Computed values

We ran Boltzmann equation in r2SCAN+rVV10 on LiScTe2 (space group P-3m1, #164) and found that its mean lattice thermal conductivity in r2SCAN with dispersion forces at 300 K is 2.70 W/(m K). We ran Boltzmann equation in r2SCAN+rVV10 on K2Sr2OI4 (space group Ibam) (temperature: 300) and found that its mean lattice thermal conductivity in r2SCAN with dispersion forces at 300 K is 0.67 W/(m K), its lattice thermal conductivity in its worst direction at 300 K by the Boltzmann equation in r2SCAN is 0.35 W/(m K), its ratio of the best direction's lattice thermal conductivity to the worst's at 300 K by the Boltzmann equation in r2SCAN is 3.28, its mean width of the phonons, as a share of their frequency, at 300 K by the Boltzmann equation in r2SCAN is 5.6 % and its share of the lattice thermal conductivity that is tunnelling between modes at 300 K by the Boltzmann equation in r2SCAN is 22 %.